Computed values

compound, symmetry, functional, result
Zr2Mo4Ga3C3, C2/c, r2SCAN meta-GGA, 4p orbital population per Ga atom (occupied states) 2.3; mean energy of the filled gallium 4p states measured from the Fermi level -3.57 eV; 2p orbital population per C atom (occupied states) 3.1; mean energy of the filled carbon 2p states measured from the Fermi level -5.01 eV
GeS (001) on Rb2Te (110), -, r²SCAN+rVV10, work of separation per unit area 0.40 J m⁻²; shortest interatomic distance across the interface 2.71 Å; interface dipole barrier 0.93 eV
Fe3Ni4Pt4, Immm, r2SCAN meta-GGA, smallest nickel–nickel separation d_min 2.52 Å; NN Fe–Ni separation 2.53 Å; NN Ni–Pt separation 2.56 Å; NN Fe–Pt separation 2.60 Å
Mg3Y, Pm-3m, HSEsol, theoretical bandgap energy 0.0 eV